| crystal | symmetry | case | functional | result |
|---|---|---|---|---|
| film of cubic SrF2(111) on trigonal SrMg2Bi2(0001) | - | - | r²SCAN+rVV10 with HSE06 band edges | VBO (SrF2 relative to SrMg2Bi2) -6.60 eV; CBO (SrF2 relative to SrMg2Bi2) 1.90 eV |
| NbSbO4 | Pna21 | self-trapped hole | r²SCAN | trapping energy 0.43 eV; level position above the VBM 1.34 eV; lattice deformation energy 0.91 eV; barrier height for site-to-site hopping 0.14 eV |
| Tl4PuO5 | I4/m | - | r²SCAN | distance to the convex hull 34 meV atom⁻¹; cohesive energy 4.13 eV atom⁻¹; density 9.86 g/cm³; SOC-corrected formation energy -1.537 eV atom⁻¹ |
| Ag2SiSe3 | P21/c | - | r²SCAN | electron effective mass me* at 25° to [101] 0.17 m0; effective mass of electrons in the plane perpendicular to that direction 0.20 m0 |